According to r2SCAN, tetragonal Hf2MoIr (P4/mmm, no. 123) has a volume of 18 Å³/atom.
According to PBEsol, orthorhombic Li12As2BiP (Imm2, no. 44) (-2.4% strain applied along the [010] axis) has a mean electron mass of 0.27 m_e.
At the r2SCAN+rVV10 level, monoclinic In(TeO3)F (P2_1/c, no. 14) shows a layer electron affinity of 2.76 eV, a layer thickness between outermost nuclei of 6.11 Å, a layer spacing in the crystal of 8.13 Å and a shortest contact between layers of 2.87 Å.
At the r2SCAN level, orthorhombic La5CeTaN8 (Immm, no. 71) shows an energy of formation of -1.4 eV/atom.
At the r2SCAN+U level, orthorhombic Ni2NbBO6 (Pnma, no. 62) shows a net moment of 0.0 μB/atom.
According to r2SCAN, a (104) slab of triclinic V13Re2 (P-1, no. 2) has a surface energy of 2.9 J/m2.
According to r2SCAN, hexagonal Zr5SnSb3 (P6_3/mcm, no. 193) has a states at the Fermi level of 0.66 per eV per atom.
At the r2SCAN level, Ca2Ag2In (C2/c) shows an interband ε2 (3 eV) of 3.4 and an interband ε2 (5 eV) of 4.2.
At the r2SCAN, from the Fermi surface level, WP (P-6m2) shows a mean plasma frequency of 6.00 eV.
According to r2SCAN, orthorhombic ZrMoSi (Pnma, no. 62) has a reflectance (450 nm) of 50 %, a reflectance (550 nm) of 54 %, a reflectance (633 nm) of 53 % and a reflectance (650 nm) of 53 %.
At the r2SCAN+rVV10 with HSE06 band edges level, NaCl(100) on ScN(100) shows a valence offset (film less substrate) of -3.81 eV and a conduction offset (film less substrate) of 1.95 eV.
At the r2SCAN+rVV10 level, monoclinic TeSe2 (C2, no. 5) (-0.75% (010) biaxial strain) shows a volume of 29 Å³/atom.